First-principles data

LiWMoO3(PO4)2 (space group #8) / r²SCAN+U shifted to the HSE06 gap / refractive index in the long-wavelength limit: 2.00 / ε_inf: 4.02 / n(589 nm): 2.12 / Δn(λ → ∞): 0.184 / birefringence at 589 nm: 0.290 / lowest photon energy with direct absorption coefficient α_dir ≥ 1 μm⁻¹: 2.70 eV
Mg2ZnO3 (space group #164), N incorporated on the O sublattice, 2d (1/3, 2/3, z) with z = 0.83 / r²SCAN with HSE06 band edges / ZPL energy for electron capture by the 0 charge state: 2.99 eV / relaxation energy for electron capture in charge state 0: 1.08 eV / average phonon energy for electron capture in charge state 0: 63 meV / Huang–Rhys factor S (lower bound, electron capture, q = 0): 17.2 / PL peak position for radiative electron capture by the 0 charge state: 1.91 eV
HfMoMn (space group Imma) / r2SCAN / modulus of elasticity in shear: 73.1 GPa / Young's modulus: 191 GPa / Poisson ratio: 0.31 / ρ_calc: 11.1 g/cm^3 / incompressibility K: 162 GPa / universal elastic anisotropy index: 0.24
CaTa2O4 (space group Pbcm), temperature: 300 / HSE06 / κ_ph at 300 K along the most thermally conductive direction, from the BTE at the HSE06 level: 47.91 W/mK / mean lattice contribution to the thermal conductivity at 300 K with all elements monoisotopic (Boltzmann equation, HSE06): 35.82 W/mK / HSE06-BTE ratio of four-phonon to total scattering for heat-conducting modes at T = 300 K: 3.1 % / phonon mean free path at which the normalized cumulative κ_L reaches 0.5 (BTE with HSE06, T = 300 K): 92.8 nm / lattice thermal conductivity along the a axis at 300 K from the Boltzmann transport equation with HSE06: 47.00 W/mK / HSE06 phonon thermal conductivity in the b direction at 300 K from Boltzmann transport theory: 10.70 W/mK
tetragonal TaO2(100) deposited on tetragonal Cu2CdGeSe4(103) / r²SCAN+rVV10 / shortest nearest-neighbour distance across the interface: 2.36 Å
Ca2GaGeN (space group #11) / r²SCAN with spin–orbit coupling (remark: The undoped crystal's own electrons and holes change the coefficient by 10 μV/K or more up to 10¹⁹ per cm³ at 300 K, up to 10¹⁹ at 600 K and up to 10²⁰ at 900 K, and the second set's often at heavier doping and lower temperature too. Those values hang on the gap, and on giving electrons and holes the same relaxation time. r2SCAN usually makes a gap too narrow. HSE06 gives these bands a gap of 0.42 eV) / undoped electrical conductivity normalised by relaxation time τ (third principal axis, 300 K): 0.095 ×10¹⁸ per Ω m s / undoped electrical conductivity normalised by relaxation time τ (third principal axis, 600 K): 0.64 ×10¹⁸ per Ω m s / undoped electrical conductivity normalised by relaxation time τ (third principal axis, 900 K): 1.4 ×10¹⁸ per Ω m s
Ti(0001) on Ta-ended TaN(10−12) (tungsten carbide structure) / r²SCAN+rVV10 / interfacial distance: 1.95 Å
(10-10) Rh2Ga2Ge surface (space group #164), 3.6 Å thick film / r2SCAN / calculated electronic band gap: 0.00 eV